First-principles data

- NbCr4Sn (F-43m): DFT-r2SCAN ωp 4.38 eV, RMS Fermi velocity 4.30 ×10⁵ m/s, ρ0λ product 11.2 ×10⁻¹⁶ Ω m²
- monoclinic Bi3Pd7 (C2/m, monoclinic): DFT-r2SCAN ωp 3.53 eV, RMS Fermi velocity 4.36 ×10⁵ m/s, ρ0λ product 18.7 ×10⁻¹⁶ Ω m², smallest principal plasma frequency 3.38 eV, largest principal plasma frequency 3.61 eV, product of resistivity and electron mean free path along the most favourable axis 18.0 ×10⁻¹⁶ Ω m²
- Ca3ScPt4 (P4/mmm): DFT-r2SCAN ωp 4.93 eV, RMS Fermi velocity 7.21 ×10⁵ m/s, ρ0λ product 15.9 ×10⁻¹⁶ Ω m², smallest principal plasma frequency 4.48 eV, largest principal plasma frequency 5.14 eV, product of resistivity and electron mean free path along the most favourable axis 14.7 ×10⁻¹⁶ Ω m²
- Zr2BiP (R3m): DFT-r2SCAN ωp 1.31 eV, RMS Fermi velocity 3.90 ×10⁵ m/s, ρ0λ product 120 ×10⁻¹⁶ Ω m², smallest principal plasma frequency 1.06 eV, largest principal plasma frequency 1.42 eV, product of resistivity and electron mean free path along the most favourable axis 105 ×10⁻¹⁶ Ω m²
- monoclinic Al2AuBa2 (C2/c, monoclinic): DFT-r2SCAN ωp 2.22 eV, RMS Fermi velocity 3.13 ×10⁵ m/s, ρ0λ product 34.0 ×10⁻¹⁶ Ω m², smallest principal plasma frequency 1.65 eV, largest principal plasma frequency 2.85 eV, product of resistivity and electron mean free path along the most favourable axis 22.0 ×10⁻¹⁶ Ω m²
- FeNi5Rh4 (C2/m): DFT-r2SCAN ωp 4.83 eV, RMS Fermi velocity 3.56 ×10⁵ m/s, ρ0λ product 9.48 ×10⁻¹⁶ Ω m², smallest principal plasma frequency 4.29 eV, largest principal plasma frequency 5.23 eV, product of resistivity and electron mean free path along the most favourable axis 8.36 ×10⁻¹⁶ Ω m²
- CaRu2SiAs (I4mm): DFT-r2SCAN ωp 3.84 eV, RMS Fermi velocity 4.15 ×10⁵ m/s, ρ0λ product 15.2 ×10⁻¹⁶ Ω m², smallest principal plasma frequency 3.71 eV, largest principal plasma frequency 4.08 eV, product of resistivity and electron mean free path along the most favourable axis 12.6 ×10⁻¹⁶ Ω m²
- rhombohedral Co2SrSi (R-3m, rhombohedral): DFT-r2SCAN ωp 4.04 eV, RMS Fermi velocity 7.06 ×10⁵ m/s, ρ0λ product 24.5 ×10⁻¹⁶ Ω m², smallest principal plasma frequency 0.13 eV, largest principal plasma frequency 4.95 eV, product of resistivity and electron mean free path along the most favourable axis 16.3 ×10⁻¹⁶ Ω m²
- tetragonal VBe12 (vanadium dodecaberyllide) (I4/mmm, tetragonal): DFT-r2SCAN ωp 4.03 eV, RMS Fermi velocity 6.18 ×10⁵ m/s, ρ0λ product 20.2 ×10⁻¹⁶ Ω m², smallest principal plasma frequency 3.29 eV, largest principal plasma frequency 5.19 eV, product of resistivity and electron mean free path along the most favourable axis 12.9 ×10⁻¹⁶ Ω m²
- Ca2CoIr2 (Immm): DFT-r2SCAN ωp 4.11 eV, RMS Fermi velocity 5.53 ×10⁵ m/s, ρ0λ product 18.3 ×10⁻¹⁶ Ω m², smallest principal plasma frequency 1.65 eV, largest principal plasma frequency 5.99 eV, product of resistivity and electron mean free path along the most favourable axis 9.34 ×10⁻¹⁶ Ω m²
- orthorhombic CrB4 (chromium tetraboride) (Pnnm, orthorhombic): DFT-r2SCAN ωp 2.18 eV, RMS Fermi velocity 4.34 ×10⁵ m/s, ρ0λ product 47.3 ×10⁻¹⁶ Ω m², smallest principal plasma frequency 1.26 eV, largest principal plasma frequency 2.77 eV, product of resistivity and electron mean free path along the most favourable axis 32.3 ×10⁻¹⁶ Ω m²
- monoclinic Pd2TlF8 (C2/c, monoclinic): DFT-r2SCAN ωp 2.14 eV, RMS Fermi velocity 3.73 ×10⁵ m/s, ρ0λ product 41.6 ×10⁻¹⁶ Ω m², smallest principal plasma frequency 0.21 eV, largest principal plasma frequency 3.62 eV, product of resistivity and electron mean free path along the most favourable axis 14.5 ×10⁻¹⁶ Ω m²
- cubic RhBaP (P213, cubic): DFT-r2SCAN ωp 2.29 eV, RMS Fermi velocity 4.16 ×10⁵ m/s, ρ0λ product 39.8 ×10⁻¹⁶ Ω m²
- orthorhombic Zn3Au4Y2 (Cmce, orthorhombic): DFT-r2SCAN ωp 3.53 eV, RMS Fermi velocity 4.41 ×10⁵ m/s, ρ0λ product 18.9 ×10⁻¹⁶ Ω m², smallest principal plasma frequency 3.26 eV, largest principal plasma frequency 3.96 eV, product of resistivity and electron mean free path along the most favourable axis 16.0 ×10⁻¹⁶ Ω m²
- tetragonal InSc2Y (I-4m2, tetragonal): DFT-r2SCAN ωp 2.05 eV, RMS Fermi velocity 2.99 ×10⁵ m/s, ρ0λ product 37.3 ×10⁻¹⁶ Ω m², smallest principal plasma frequency 1.90 eV, largest principal plasma frequency 2.33 eV, product of resistivity and electron mean free path along the most favourable axis 29.9 ×10⁻¹⁶ Ω m²
- rhombohedral Sn2Rh3Hf2 (R3m, rhombohedral): DFT-r2SCAN ωp 1.89 eV, RMS Fermi velocity 2.38 ×10⁵ m/s, ρ0λ product 34.6 ×10⁻¹⁶ Ω m², smallest principal plasma frequency 1.73 eV, largest principal plasma frequency 1.96 eV, product of resistivity and electron mean free path along the most favourable axis 32.5 ×10⁻¹⁶ Ω m²